First-principles data

## Fe2MnSn3 [Cmmm, orthorhombic]
DFT-r2SCAN results
largest atomic magnetic moment: 3.24 Bohr magnetons
Js: 0.78 T
magnitude of the spin polarisation P at the Fermi energy: 14 %
energy change from FM to the most stable non-FM ordering: 9 meV per magnetic atom

## CoSnZr [P-62m, hexagonal]
DFT-r2SCAN results
largest atomic magnetic moment: 1.33 Bohr magnetons
Js: 0.00 T
magnitude of the spin polarisation P at the Fermi energy: 0.00 %
energy change from FM to the most stable non-FM ordering: -90 meV per magnetic atom

## Sc2MnAlB2 [Cm]
DFT-r2SCAN results
largest atomic magnetic moment: 3.91 Bohr magnetons
Js: 0.00 T
magnitude of the spin polarisation P at the Fermi energy: 0.00 %
energy change from FM to the most stable non-FM ordering: -27 meV per magnetic atom

## Sr12Ni4O19 [Pmmm]
DFT-r2SCAN results
largest atomic magnetic moment: 0.63 Bohr magnetons
Js: 0.00 T
magnitude of the spin polarisation P at the Fermi energy: 81 %

## MnNb3Se6 [P6_322, hexagonal]
DFT-r2SCAN results
largest atomic magnetic moment: 4.22 Bohr magnetons
Js: 0.24 T
magnitude of the spin polarisation P at the Fermi energy: 44 %
energy change from FM to the most stable non-FM ordering: 6 meV per magnetic atom

## MgO4Ti2 [R3m, rhombohedral]
DFT-r2SCAN results
largest atomic magnetic moment: 0.63 Bohr magnetons
Js: 0.00 T
magnitude of the spin polarisation P at the Fermi energy: 0.00 %
energy change from FM to the most stable non-FM ordering: -11 meV per magnetic atom

## As3Mn4Ni4Sb [P-43m, cubic]
DFT-r2SCAN results
largest atomic magnetic moment: 3.81 Bohr magnetons
Js: 1.02 T
magnitude of the spin polarisation P at the Fermi energy: 76 %
energy change from FM to the most stable non-FM ordering: 156 meV per magnetic atom

## InO5RuSr [P2_1/c, monoclinic]
DFT-r2SCAN results
largest atomic magnetic moment: 1.40 Bohr magnetons
Js: 0.00 T
energy change from FM to the most stable non-FM ordering: -102 meV per magnetic atom

## Ge5Li3Mn5Ni5 [Pmmn, orthorhombic]
DFT-r2SCAN results
largest atomic magnetic moment: 3.83 Bohr magnetons
Js: 0.00 T
magnitude of the spin polarisation P at the Fermi energy: 0.00 %
energy change from FM to the most stable non-FM ordering: -165 meV per magnetic atom

## O3PdV [P-1, triclinic]
r2SCAN+U results
remark: the magnetic order is undecided
largest atomic magnetic moment: 0.78 Bohr magnetons
Js: 0.20 T
energy change from FM to the most stable non-FM ordering: 0.0 meV per magnetic atom

## Al4Co2FeMn [Imm2, orthorhombic]
DFT-r2SCAN results
largest atomic magnetic moment: 3.04 Bohr magnetons
Js: 0.00 T
magnitude of the spin polarisation P at the Fermi energy: 0.00 %
energy change from FM to the most stable non-FM ordering: -17 meV per magnetic atom

## hyperkagome Ir3Na4O8
DFT-r2SCAN results
remark: the magnetic order is undecided
largest atomic magnetic moment: 0.32 Bohr magnetons
Js: 0.00 T
energy change from FM to the most stable non-FM ordering: -3 meV per magnetic atom

## Co5GaIr2 [Amm2, orthorhombic]
DFT-r2SCAN results
largest atomic magnetic moment: 2.02 Bohr magnetons
Js: 1.30 T
magnitude of the spin polarisation P at the Fermi energy: 57 %
energy change from FM to the most stable non-FM ordering: 67 meV per magnetic atom

## GdIn2O4 [R3m]
DFT-r2SCAN results
largest atomic magnetic moment: 6.85 Bohr magnetons
Js: 0.00 T
energy change from FM to the most stable non-FM ordering: -3 meV per magnetic atom

## FeNdTe3 [C2/m, monoclinic]
r2SCAN+rVV10 results
remark: 4f moments left out
largest atomic magnetic moment: 3.15 Bohr magnetons
Js: 0.00 T
magnitude of the spin polarisation P at the Fermi energy: 0.00 %
energy change from FM to the most stable non-FM ordering: -159 meV per magnetic atom

## Ti2CrSn4 [C2/m]
DFT-r2SCAN results
largest atomic magnetic moment: 3.33 Bohr magnetons
Js: 0.01 T
magnitude of the spin polarisation P at the Fermi energy: 0.00 %
energy change from FM to the most stable non-FM ordering: -90 meV per magnetic atom